DFT results

crystal & symmetry & theory & remark & result \\
\hline
BaCuMnS3 & P21/m & r²SCAN & another spin order may be lower & magnetic moment 4.00 μB per formula unit \\
BeV4O9 & P4/n & r²SCANh & - & net moment 0.00 μB/formula unit \\
Na2 Pd3 Tl1 & R-3m, No. 166 & r²SCAN & - & magnetic moment per formula unit 0.00 μB \\
LiMnCoGe & F-43m & GGA-PBE & - & magnetic moment 3.0 μB/formula unit \\
Hf1 S2 Sr1 & P6$_3$/mmc, No. 194 & r²SCAN+rVV10 & - & total moment μ$_{tot}$ 0.00 μB per formula unit \\
Ca2TiSe4 & Cm & r²SCAN & - & net magnetic moment 0.00 μB/formula unit \\
Ag4 Bi2 Mg1 & P-1, No. 2 & r²SCAN+rVV10 & - & magnetic moment 0.00 μB per formula unit \\
Ge3 Mn2 O8 & P6$_3$mc, No. 186 & r²SCAN+U+rVV10 & - & net magnetic moment per f.u. 0.00 Bohr magnetons \\
Ge1 Mn1 Rh1 Ru1 & F-43m, No. 216 & GGA-PBEsol & other calculations of this phase find no net moment & net magnetic moment 4.02 μB/formula unit \\
Ga2 Ge1 Se1 & Pna2$_1$, No. 33 & HSE & - & total magnetic moment 0.00 μB/formula unit \\
BiTeAt & P-3m1 & rev-vdW-DF2 & - & total spin moment per formula unit 0.00 μB \\
Al1 Fe2 Mo1 & I4/mmm, No. 139 & DFT-LDA & - & net moment 0.00 μB/formula unit \\
Au1 Ga1 Hf1 & P6$_3$mc, No. 186 & r²SCAN & - & net magnetic moment 0.00 μB per formula unit \\
Co1 F5 K1 Rb1 & C2/m, No. 12 & r²SCAN & - & total spin moment 0.00 μB per formula unit \\
Al2 B2 Mn3 & P2/m, No. 10 & r²SCAN & - & total spin moment 0.00 μB per formula unit \\
Ir2 Th1 Y1 & Fm-3m, No. 225 & r²SCAN & - & magnetic moment 0.00 μB/formula unit \\